First-principles data

rhombohedral Bi2SeS2 in #166 was studied in r²SCAN+rVV10, where its unit cell volume (hexagonal axes, 15 atoms) equals 407.2 Å³.

tetragonal Bi2ScO4I in #123 was studied in PBEsol, where its cell volume (8 atoms) equals 136.6 Å³.

orthorhombic InY2N3 in #71 was studied in PBEsol, where its volume of the unit cell (12 atoms) equals 165.0 Å³.

cubic CoMoSi in #216 was studied in MACE-MPA-0 (machine-learned potential), where its cell volume V (12 atoms) equals 171.9 Å³.

Within PBEsol, cubic InNiRhHg in #216 is found to have a volume of the conventional unit cell of 250.4 Å³ and a number of atoms in the cell of 16.

Within PBEsol, orthorhombic Fe4Co4CO in #47 is found to have a cell volume (10 atoms) of 102.5 Å³.

Within r²SCAN+rVV10, monoclinic Au2SrBa3 in #12 is found to have a unit cell volume of 1108 Å³ and a number of atoms in the cell of 24.

orthorhombic SnSeS in #74 was studied in PBEsol, where its volume of the unit cell equals 594.6 Å³, its number of atoms in the cell equals 24 and its volume per atom equals 24.78 Å³.

Within r2SCAN, Y2ScIrGa3Sn2 in Amm2 is found to have a cell volume of 378.7 Å³ and a number of atoms in the cell of 18.

tetragonal plumbous bromide (PbBr2) in #136 was studied in PBEsol, where its cell volume V equals 222.9 Å³ and its number of atoms in the cell equals 6.

rhombohedral CuK4RbSb2 in #166 was studied in PBEsol+D4+SOC, where its unit cell volume (hexagonal axes, Z = 3) equals 830.1 Å³.

Within r2SCAN, tetragonal copper cadmium germanium sulfide (Cu2CdGeS4) in #112 is found to have a unit cell volume of 318.4 Å³ and a number of formula units Z of 2.